Calculated properties

ordered CdSe0.5Te0.5 (space group P4/nmm); LDA; density of states within about 0.4 eV of the Fermi energy 0.349 states/eV per atom
Al5Sb3O3 (space group Pmm2); PBEsol; density of states within about 0.4 eV of the Fermi energy 0.131 states/eV per atom; polycrystalline shear modulus in the Voigt-Reuss-Hill approximation 21.05 GPa; VRH Young's modulus 56.53 GPa; νH 0.343; vL (polycrystal) 4.886 km s⁻¹; shear sound speed (polycrystalline) 2.391 km s⁻¹
ScCu4As2 (space group P42/mnm); HSE12s; density of states within about 0.4 eV of the Fermi energy 0.229 states/eV per atom
L12 MnNi3; LDA; density of states within about 0.4 eV of the Fermi energy 1.188 states/eV per atom; spin polarization near the Fermi level 31.46 %; maximum atom-resolved spin moment 2.783 μ_B; magnetocrystalline anisotropy K per atom (K > 0 for an easy axis) 0.000 meV per atom; MAE density (easy axis if positive) 0.000 MJ/m³; orbital part of the moment on the most strongly magnetic element 0.034 μ_B [expt.: ordered moment 3.2 μB (for Mn, ordered alloy), magnetic anisotropy constant 0.03 MJ/m³ (L1_2)]
gamma′-Cu3Al, Ga(Cu) defect (site 1 of 2), 1/24 substitution; HISS; density of states within about 0.4 eV of the Fermi energy 0.232 states/eV per atom
YSc2C2 (space group P-3m1); HISS; density of states within about 0.4 eV of the Fermi energy 0.253 states/eV per atom; mixing enthalpy with respect to P-3m1 Y3C2 and P-3m1 Sc3C2 39.93 meV per atom
Au3CuAg2 (space group C2/m); PBEsol; density of states within about 0.4 eV of the Fermi energy 0.262 states/eV per atom; polycrystalline shear modulus in the Voigt-Reuss-Hill approximation 33.27 GPa; VRH Young's modulus 93.11 GPa; largest normal-mode wavenumber at the simulation cell's Brillouin-zone center 179.4 cm^-1; mixing enthalpy with respect to P4/mmm AuCu and P4/mmm AuAg 28.73 meV per atom; νH 0.399
MgRh3B (space group C2); optB86b-vdW; density of states within about 0.4 eV of the Fermi energy 0.657 states/eV per atom
VNbO4 (space group P-6m2), v(Nb) (q = 0) defect, 24 atoms per supercell; rVV10 (remark: doubtful); density of states within about 0.4 eV of the Fermi energy 0.360 states/eV per atom; spin polarization near the Fermi level -44.66 %; total spin moment per cell 3.887 μ_B
Hf2ZrTaW4Si4 (space group Aem2), 2/2 superlattice; HSE06; density of states within about 0.4 eV of the Fermi energy 0.506 states/eV per atom
ZrIrGa5 (space group P4/mmm), Ir(Ga) (q = 0) defect (11-fold site), 28 atoms per supercell; PBEsol; density of states within about 0.4 eV of the Fermi energy 0.352 states/eV per atom
Sr4Ni4Sn2Si3Ge3 (space group Cm); PBEsol; density of states within about 0.4 eV of the Fermi energy 0.458 states/eV per atom; mixing enthalpy with respect to Cm Sr2Ni2SnSi3 and Cm Sr2Ni2SnGe3 -0.159 meV per atom
Hf2CN (space group R3m), B substituting for C, 1 in 7; PBEsol; density of states within about 0.4 eV of the Fermi energy 0.332 states/eV per atom
nickel germanide (space group P6/mmm); r2SCAN; density of states within about 0.4 eV of the Fermi energy 0.590 states/eV per atom
tungsten monohydride (space group P63/mmc); r2SCAN; density of states within about 0.4 eV of the Fermi energy 0.349 states/eV per atom
Mg2Pt9Ru (space group P4/mmm); r2SCAN; density of states within about 0.4 eV of the Fermi energy 0.919 states/eV per atom; polycrystalline shear modulus in the Voigt-Reuss-Hill approximation 93.58 GPa; VRH Young's modulus 247.1 GPa; C11 327.3 GPa; C12 182.1 GPa; C13 180.3 GPa